## Co2TeSeBr2 (space group Pmm2, No. 25)
r²SCAN+rVV10 results
Co 3d PDOS at E_F (states/eV/Co atom): 0.28
Te 5s PDOS at E_F (states/eV/Te atom): 0.018
Te 5p PDOS at E_F (states/eV/Te atom): 0.081
Se 4p PDOS at E_F (states/eV/Se atom): 0.12
Br 4p PDOS at E_F (states/eV/Br atom): 0.087

## SmFeSi (space group P4/nmm, No. 129)
r²SCAN results
Sm 5d PDOS at E_F (states/eV/Sm atom): 0.90
Fe 3d PDOS at E_F (states/eV/Fe atom): 0.83
Si 3p PDOS at E_F (states/eV/Si atom): 0.13

## Ag2Se (silver(I) selenide) (space group Cmcm, No. 63)
r²SCAN results
Ag 4d PDOS at E_F (states/eV/Ag atom): 0.031
Se 4p PDOS at E_F (states/eV/Se atom): 0.21

## HfZrAl2 (space group P4/mmm)
r²SCAN results
Hf 5d PDOS at E_F (states/eV/Hf atom): 0.99
Zr 4d PDOS at E_F (states/eV/Zr atom): 0.92
Al 3p PDOS at E_F (states/eV/Al atom): 0.25

## Mn2NiGe2 (space group Pmc21, No. 26)
r²SCAN results
Mn 3d PDOS at E_F (states/eV/Mn atom): 0.62
Ni 3d PDOS at E_F (states/eV/Ni atom): 0.64
Ge 4s PDOS at E_F (states/eV/Ge atom): 0.030
Ge 4p PDOS at E_F (states/eV/Ge atom): 0.24

## La6RuAg5 (space group Cmmm, No. 65)
r²SCAN results
La 5d PDOS at E_F (states/eV/La atom): 1.15
La 4f PDOS at E_F (states/eV/La atom): 0.13
Ru 4d PDOS at E_F (states/eV/Ru atom): 0.50
Ag 4d PDOS at E_F (states/eV/Ag atom): 0.076

## Pt3Bi4 (space group C2/m, No. 12)
r²SCAN results
Pt 5d PDOS at E_F (states/eV/Pt atom): 0.30
Bi 6s PDOS at E_F (states/eV/Bi atom): 0.048
Bi 6p PDOS at E_F (states/eV/Bi atom): 0.47

## La6SeBr8 (space group R-3, No. 148)
r²SCAN+rVV10 results
La 5d PDOS at E_F (states/eV/La atom): 0.94
La 4f PDOS at E_F (states/eV/La atom): 0.26
Se 4p PDOS at E_F (states/eV/Se atom): 0.044
Br 4p PDOS at E_F (states/eV/Br atom): 0.038

## Hf4Ge2CN (space group P-3m1, No. 164)
r²SCAN results
Hf 5d PDOS at E_F (states/eV/Hf atom): 0.48
Ge 4s PDOS at E_F (states/eV/Ge atom): 0.027
Ge 4p PDOS at E_F (states/eV/Ge atom): 0.30
C 2p PDOS at E_F (states/eV/C atom): 0.062
N 2p PDOS at E_F (states/eV/N atom): 0.073

## Ti2NbSi2 (space group P4/mbm)
r²SCAN results
Ti 3d PDOS at E_F (states/eV/Ti atom): 0.65
Nb 4d PDOS at E_F (states/eV/Nb atom): 0.54
Si 3p PDOS at E_F (states/eV/Si atom): 0.094

## Zr4PSe5 (space group C2/m, No. 12)
r²SCAN results
Zr 4d PDOS at E_F (states/eV/Zr atom): 0.67
P 3p PDOS at E_F (states/eV/P atom): 0.037
Se 4p PDOS at E_F (states/eV/Se atom): 0.15

## Y2Fe12As7 (space group P-6)
r²SCAN results
Y 4d PDOS at E_F (states/eV/Y atom): 0.33
Fe 3d PDOS at E_F (states/eV/Fe atom): 0.69
As 4s PDOS at E_F (states/eV/As atom): 0.018
As 4p PDOS at E_F (states/eV/As atom): 0.19